Computed values

| crystal | space group | system | functional | remark | result |
|---|---|---|---|---|---|
| monoclinic WS3 | P2_1/m, monoclinic | - | r²SCAN+rVV10 | - | mass density 5.91 g/cc; E_hull (compound itself excluded from the hull) 277 meV atom⁻¹; E_coh 4.82 eV atom⁻¹; DOS at EF 0.15 per eV per atom |
| tetragonal TiHfCO | P4/mmm, tetragonal | same cell size and shape as TiHfCN | DFT-LDA | - | calculated bandgap 0.00 eV |
| CsAgF6 | R-3 | - | r²SCAN+rVV10 | - | atomic volume 16.6 Å³/atom |
| Au | - | (001) in-plane biaxial strain of -1% | DFT (r2SCAN) | doubtful | strain energy -0.001 meV atom⁻¹ |